Simulation summary

wurtzite GaN (space group P63mc) by r²SCAN -> unit-cell volume (4 atoms) 45.48 Å³, volume per atom 11.37 Å³
TiRhPdCu (space group Pmmm) by GGA-PBEsol -> unit cell volume 53.88 Å³, number of formula units Z 1
V2Al (space group Cmcm) by PET-OMat-S (machine-learned potential) -> volume of the conventional unit cell (Z = 4) 168.6 Å³
KCo2SbAs (space group I4mm) by GGA-PBEsol -> cell volume V 205.1 Å³, number of formula units Z 2
LiTaCoIn (space group F-43m) by r²SCAN -> unit-cell volume 227.8 Å³, number of atoms in the cell 16
Ni6O7 (space group P-1) by r²SCAN+U -> unit cell volume (Z = 2) 248.0 Å³
Na2YSbTe4 (space group P2/m) by LDA -> cell volume (8 atoms) 236.5 Å³
Pd5SnAs (space group P4/mmm) by GGA-PBEsol -> volume of the unit cell (Z = 1) 111.3 Å³
WOF4 (space group P-1) by HSE06+D3 (remark: D3 may have made this false) -> volume of the unit cell 350.4 Å³, number of atoms in the cell 24
Cu8Hg3Ge4OsTe8S8 (space group Imm2) by r²SCAN -> cell volume V 1518 Å³, number of atoms in the cell 64
PaRu3Ga2 (space group P-3m1) by r²SCAN -> unit cell volume (6 atoms) 94.38 Å³
Ta5VW2 (space group I4/mmm) by r²SCAN -> volume of the unit cell 272.0 Å³, number of atoms in the cell 16
Pd5PtGe3 (space group Amm2) by GGA-PBEsol -> unit cell volume 266.9 Å³, number of formula units Z 2
BaAg (space group Pnma) by GGA-PBEsol -> volume of the unit cell (8 atoms) 271.6 Å³
CaCu6Ge2 (space group P4/mmm) by HSE06 -> conventional cell volume (Z = 1) 136.9 Å³
Pd2B (space group Pnnm) by MACE-MPA-0 (machine-learned potential) -> unit cell volume (Z = 2) 78.62 Å³